Computed values

| formula | symmetry | case | theory | remark | theoretical largest energy gap near the Fermi level [eV] | theoretical gap between the highest occupied and lowest unoccupied levels [eV] |
|---|---|---|---|---|---|---|
| La2 Ni1 O6 Pt1 | #12 | substitutional Cr on the Ni site, on 1 of 4 sublattice sites | r2SCAN+rVV10 | not the ground state; doubtful: the moment doesn't fit the electron count, so bands are partly filled on this k-mesh | 1.069 | 0.000 |
| pyrite-type GeN$_{2}$ | #205 | - | WC | - | 2.503 | 2.503 |